DFT results

Q: What does MACE-MPA-0 (machine-learned potential) give for TiTaSi2 [Immm, orthorhombic]?
A: The unit-cell volume (Z = 2) is 120.8 Å³.

Q: What does rVV10 give for AgGaSSe [P-6m2, hexagonal]?
A: The unit-cell volume (8 atoms) is 203.0 Å³.

Task: estimate the r²SCAN+rVV10 result for MgZnSe2 [P3m1, trigonal].
Answer: unit-cell volume 96.96 Å³, number of atoms in the cell 4 and volume per atom 24.24 Å³

Q: What does r2SCAN meta-GGA give for TlLiCu2Br4 [I222]?
A: The unit-cell volume (Z = 2) is 450.0 Å³.

Task: estimate the PET-OMAD-S (machine-learned potential) result for SrCaAg2P2 [P-3m1, trigonal].
Answer: unit-cell volume 127.7 Å³ and number of formula units Z 1

Q: What does GGA-PBEsol give for Pb2TeS [Cm, monoclinic]?
A: The unit-cell volume is 726.9 Å³ and the number of formula units Z is 6.

Task: estimate the r²SCAN+SOC result for LaMo2Ga2C [P4/mmm, tetragonal].
Answer: unit-cell volume 103.7 Å³ and number of atoms in the cell 6

Task: estimate the HSE06 hybrid DFT result for CaB2ZrO6 [R-3c].
Answer: unit-cell volume (hexagonal axes) 688.8 Å³ and number of formula units Z 6

Task: estimate the r²SCAN+D3(BJ)-ATM result for SrI2 [P-62m, hexagonal].
Answer: unit-cell volume (9 atoms) 340.5 Å³ and volume per atom 37.84 Å³

Task: estimate the OFR2 result for CoNiZn2 [P4/mmm, tetragonal].
Answer: unit-cell volume (4 atoms) 45.37 Å³

Q: What does GGA-PBEsol give for KNaMg2As2 [P4mm, tetragonal]?
A: The unit-cell volume is 148.1 Å³, the number of formula units Z is 1 and the volume per atom is 24.68 Å³.

Task: estimate the GGA-PBE result for WVO4 [Pmma].
Answer: unit-cell volume 209.7 Å³, number of atoms in the cell 12 and volume per atom 17.47 Å³

Q: What does r2SCAN meta-GGA give for NaSmP2S6 [P2_1/c, monoclinic]?
A: The unit-cell volume (40 atoms) is 891.6 Å³.

Task: estimate the GGA-PBE result for Sc3TiN4 [Pm-3m, cubic].
Answer: unit-cell volume (8 atoms) 87.71 Å³

Task: estimate the r2SCAN meta-GGA result for La2ZrV2N6 [Ccce].
Answer: unit-cell volume 561.9 Å³ and number of atoms in the cell 44

Q: What does GGA-PBE give for Mn [I-43m, cubic] (remark: doubtful)?
A: The unit-cell volume is 646.0 Å³, the number of atoms in the cell is 58 and the volume per atom is 11.14 Å³.

Q: What does GGA-PBEsol give for MgScAlHfN4 [P2/m]?
A: The unit-cell volume (8 atoms) is 82.70 Å³ and the volume per atom is 10.34 Å³.

Task: estimate the HSE06 hybrid DFT result for Ag4Sn [R-3m].
Answer: unit-cell volume (hexagonal axes, 15 atoms) 291.5 Å³

Task: estimate the r²SCAN+rVV10 result for CsKPdSe2 [Pmmn, orthorhombic].
Answer: unit-cell volume (10 atoms) 289.6 Å³ and volume per atom 28.96 Å³

Q: What does PET-OMat-S (machine-learned potential) give for ZrSiO4 [F-43m, cubic]?
A: The unit-cell volume (Z = 4) is 570.2 Å³.

Task: estimate the vdW-DF2 result for GeAs2S2Te2 [R-3m, rhombohedral].
Answer: unit-cell volume (hexagonal axes, 21 atoms) 570.8 Å³

Q: What does r²SCAN+D3(BJ) give for Ba2Sb2O7 [Imma, orthorhombic]?
A: The unit-cell volume (44 atoms) is 646.6 Å³.

Q: What does MACE-MPA-0 (machine-learned potential) give for CdMnTe2 [I-42d, tetragonal] (remark: not the ground state)?
A: The unit-cell volume is 558.3 Å³, the number of formula units Z is 4 and the volume per atom is 34.89 Å³.

Task: estimate the PET-OMat-S (machine-learned potential) result for BiNbSe4 [Cm].
Answer: unit-cell volume (Z = 2) 347.8 Å³ and volume per atom 28.98 Å³